Hf3Ru2Cu in P4/mmm by r2SCAN => energy above hull (E_hull) 34 meV per atom, cohesive energy 6.53 eV per atom, D(EF) 0.48 per eV per atom, γ_band 6.72 mJ/(mol K²), crystallographic density Dx 13.17 g cm⁻³, formation energy with SOC -0.609 eV per atom
La₄GeTe₃ in Cmmm by r2SCAN+rVV10 => energy above hull (E_hull) 3 meV per atom, cohesive energy 5.27 eV per atom, D(EF) 0.42 per eV per atom, γ_band 7.92 mJ/(mol K²), crystallographic density Dx 6.33 g cm⁻³, formation energy with SOC -1.704 eV per atom
Cu₃AgK₂F₁₂ in Cm by r2SCAN => energy above hull (E_hull) 8 meV per atom, cohesive energy 3.49 eV per atom, D(EF) 0.22 per eV per atom, γ_band 9.5 mJ/(mol K²), crystallographic density Dx 3.93 g cm⁻³
Al₄Pt₃PdLa₂ in P-4m2 by r2SCAN => energy above hull (E_hull) 0.0 meV per atom, cohesive energy 5.48 eV per atom, D(EF) 0.72 per eV per atom, γ_band 16.9 mJ/(mol K²), crystallographic density Dx 9.16 g cm⁻³, formation energy with SOC -1.138 eV per atom
La12Al7Si in I4/mcm by r2SCAN => energy above hull (E_hull) 34 meV per atom, cohesive energy 4.24 eV per atom, D(EF) 0.81 per eV per atom, γ_band 38.2 mJ/(mol K²), crystallographic density Dx 5.13 g cm⁻³
In₂Cs₃I₅Br₂ in I4/mmm by r2SCAN+rVV10 => energy above hull (E_hull) 53 meV per atom, cohesive energy 2.75 eV per atom, D(EF) 0.15 per eV per atom, γ_band 4.3 mJ/(mol K²), crystallographic density Dx 4.38 g cm⁻³, formation energy with SOC -1.252 eV per atom
TiTaCAs in P-6m2 by r2SCAN => energy above hull (E_hull) 14 meV per atom, cohesive energy 6.67 eV per atom, D(EF) 0.21 per eV per atom, γ_band 1.96 mJ/(mol K²), crystallographic density Dx 9.59 g cm⁻³, formation energy with SOC -0.887 eV per atom
HfSbS₄ in C2/m by r2SCAN+rVV10 => energy above hull (E_hull) 73 meV per atom, cohesive energy 4.61 eV per atom, D(EF) 0.31 per eV per atom, γ_band 4.44 mJ/(mol K²), crystallographic density Dx 5.11 g cm⁻³, formation energy with SOC -0.969 eV per atom